SrMgAuGa [R3m] / rVV10 / unit-cell volume (hexagonal axes): 309.9 Å³ / number of formula units Z: 3
trigonal GaAlBP3 [P3m1] / LDA / unit cell volume: 102.7 Å³ / number of formula units Z: 1